Simulation summary

Within r2SCAN, the zirconium lead phosphide Zr2PbP in No. 194 (-1% biaxial strain in the (10-10) plane) is found to have a unit-cell parameter c of 14.47 Å, a mass density of 8.034 g/cc, a mean nearest-neighbour (NN) spacing of 2.692 Å, a smallest first-neighbour distance of lead of 3.092 Å, a largest Pb–ligand distance in the first coordination shell of 3.094 Å and a relative change in the (10-10) interplanar spacing of 1.497 %.
the zirconium niobium carbide ZrNb2C3 in No. 164 was studied in phonons alone in r²SCAN, at 300 K, where its r2SCAN electron mean free path at 300 K equals 4.4 nm.
Within r2SCAN, CrPdAu2 intermetallic in No. 225 is found to have a bandgap calculated with spin–orbit coupling (SOC) of 0.00 eV.
Within r2SCAN, TiTaAl in P63/mmc is found to have a Ti root mean square displacement (1D RMSD) at 0 K of 0.041 Å, a Ta root mean square displacement (1D RMSD) at 0 K of 0.028 Å and an Al root mean square displacement (1D RMSD) at 0 K of 0.048 Å.
Hf4SiN3 in P63/mmc was studied in r2SCAN, where its mass density equals 12.35 g/cc, its energy relative to competing phases equals 126 meV per atom, its cohesive energy (E_coh) equals 7.09 eV per atom and its total DOS at the Fermi energy equals 0.35 per eV per atom.
Within r²SCAN+rVV10, CsKCa2Sb2 in P4mm (remark: without LO-TO splitting) is found to have a top zone-centre optical mode of 203 cm⁻¹.
Ba4MgSbO8 in Cmmm was studied in r2SCAN, where its magnetization M equals 0.07 Bohr magnetons per atom.
Within PBEsol, rhombohedral PrNiO3 is found to have a theoretical E_gap of 0.00 eV.
Within r2SCAN, ScH2Br in No. 14 is found to have a magnetization M of 0.00 Bohr magnetons per atom.
wurtzite MgTe was studied in r2SCAN, where its average electron effective mass equals 0.19 m0.
YSc5Pd6 intermetallic in No. 65 was studied in r2SCAN, where its C11 equals 169 GPa, its C12 equals 87.6 GPa, its C13 equals 92.8 GPa, its C22 equals 164 GPa, its C23 equals 91.4 GPa and its C33 equals 161 GPa.
Within PBEsol, a neutral O-site vacancy in CoGaB2O6 in No. 148 (40-atom cell) is found to have a cell spin magnetic moment of 6 μB and a maximum spin magnetic moment on a single atom of 2.575 μB.